Simulation summary

Cd3SSeTe (Cm) by AM05 -> unit cell volume (Z = 2) 355.1 Å³